1. tetragonal LaBiAl₂O₆ (I4̄2m, tetragonal): LDA computed minimum direct band gap 2.261 eV
2. tetragonal Cs₂AgAuBr₆ (I4/mmm, tetragonal): r²SCAN+rVV10 electron density-of-states effective mass 2.13 m₀, lightest principal electron mass 0.25 m₀, energy of the next band above the CBM at the same k-point, relative to the CBM 3.30 eV, m*_DOS,h 0.96 m₀, smallest principal effective mass of holes 0.29 m₀, effective hole mass mh* along the direction of largest mass 0.48 m₀